Computed values

crystal	space group	functional	result	experiment
YScRhZn	F-43m	r2SCAN meta-GGA	elastic shear modulus 27.2 GPa; E 74.6 GPa; Poisson's ratio σ 0.37; crystal density 6.49 g/cm3; bulk modulus 98.5 GPa; universal anisotropy index A^U 0.08	-
TiPdAu2	Pmmn	r2SCAN meta-GGA	elastic shear modulus 60 GPa; E 162 GPa	-
Ba1 Cr10 S16	P-1	r2SCAN meta-GGA	elastic shear modulus 38.8 GPa; E 96.1 GPa; Poisson's ratio σ 0.24; crystal density 3.79 g/cm3; bulk modulus 59.7 GPa; universal anisotropy index A^U 0.40	-
C₁₆H₈S₄Se₄	P-1	r2SCAN+rVV10	elastic shear modulus 6.1 GPa; E 15.6 GPa; Poisson's ratio σ 0.28; crystal density 2.29 g/cm3; bulk modulus 10.2 GPa; universal anisotropy index A^U 2.5	-
HfCuSi2	P4/nmm	r2SCAN meta-GGA	elastic shear modulus 93.9 GPa; E 231 GPa; Poisson's ratio σ 0.23; crystal density 8.22 g/cm3; bulk modulus 142 GPa; universal anisotropy index A^U 0.51	-
Ba2MgSbAs	Cmc21	r2SCAN+rVV10	elastic shear modulus 18.9 GPa; E 47.9 GPa; Poisson's ratio σ 0.26; crystal density 4.73 g/cm3; bulk modulus 32.7 GPa; universal anisotropy index A^U 1.0	-
protoenstatite (MgSiO₃)	-	r2SCAN meta-GGA	elastic shear modulus 70 GPa; E 174 GPa	shear modulus 63 GPa (protoenstatite, 298 K, isotropic average); MgSiO3 (phase not stated): Young's modulus 90 GPa (ceramic)
Sb1 Sc2 Se1	P-6m2	r2SCAN meta-GGA	elastic shear modulus 46.7 GPa; E 116 GPa; Poisson's ratio σ 0.24; crystal density 5.15 g/cm3; bulk modulus 73.8 GPa; universal anisotropy index A^U 0.35	-
Bi6 Ca4 O13	Amm2	r2SCAN meta-GGA	elastic shear modulus 29.1 GPa; E 75.7 GPa; Poisson's ratio σ 0.30; crystal density 7.18 g/cm3; bulk modulus 62.3 GPa; universal anisotropy index A^U 0.87	-
Ti7MoN8	Fm-3m	r2SCAN meta-GGA	elastic shear modulus 191 GPa; E 474 GPa	-
Ba1 Ni4 O8	R-3m	r2SCAN+U+rVV10	elastic shear modulus 46 GPa; E 120 GPa	-
ordered Rb₀.₅K₀.₅TlTe₂	I422	r2SCAN+rVV10	elastic shear modulus 12 GPa; E 30 GPa	-
Al16 Pt3 Sc4	P4/mmm	r2SCAN meta-GGA	elastic shear modulus 58.4 GPa; E 149 GPa; Poisson's ratio σ 0.27; crystal density 4.99 g/cm3; bulk modulus 109 GPa; universal anisotropy index A^U 0.47	-
Sc3GeN2	P63/mmc	r2SCAN meta-GGA	elastic shear modulus 109 GPa; E 263 GPa; Poisson's ratio σ 0.21; crystal density 4.66 g/cm3; bulk modulus 150 GPa; universal anisotropy index A^U 0.00	-
Cd2GeO4	Pnma	r2SCAN+rVV10	elastic shear modulus 12 GPa; E 33 GPa	-
RaBa3N2F2	Cm	r2SCAN meta-GGA	elastic shear modulus 23 GPa; E 59 GPa	-
C₁₈H₂₈MnN₆O₂S₂	P-1	r2SCAN+rVV10	elastic shear modulus 5.3 GPa; E 14.0 GPa; Poisson's ratio σ 0.31; crystal density 1.45 g/cm3; bulk modulus 10.9 GPa; universal anisotropy index A^U 4.3	-
Be1 H4 N1 O4 P1	Pna2₁	r2SCAN meta-GGA	elastic shear modulus 39.2 GPa; E 98.7 GPa; Poisson's ratio σ 0.26; crystal density 2.19 g/cm3; bulk modulus 68.2 GPa; universal anisotropy index A^U 0.87	-
B2 O4 Sr1	Pbcn	r2SCAN+rVV10	elastic shear modulus 40 GPa; E 103 GPa	-
CaCu2ZnO4	P42/mmc	r2SCAN meta-GGA	elastic shear modulus 60 GPa; E 161 GPa	-
La2CrB10	Pbam	r2SCAN meta-GGA	elastic shear modulus 142 GPa; E 336 GPa; Poisson's ratio σ 0.18; crystal density 5.16 g/cm3; bulk modulus 176 GPa; universal anisotropy index A^U 0.37	-
BiZrO4	Cmmm	r2SCAN meta-GGA	elastic shear modulus 72.2 GPa; E 189 GPa; Poisson's ratio σ 0.31; crystal density 7.16 g/cm3; bulk modulus 161 GPa; universal anisotropy index A^U 2.3	-
Au1 Sc3 Zn2	P-3m1	r2SCAN meta-GGA	elastic shear modulus 45.3 GPa; E 117 GPa; Poisson's ratio σ 0.29; crystal density 6.82 g/cm3; bulk modulus 93.0 GPa; universal anisotropy index A^U 1.3	-
ordered Cs₀.₇₅Na₀.₂₅Pb	Cmcm	r2SCAN meta-GGA	elastic shear modulus 5.9 GPa; E 15.1 GPa; Poisson's ratio σ 0.28; crystal density 5.72 g/cm3; bulk modulus 11.5 GPa; universal anisotropy index A^U 0.18	-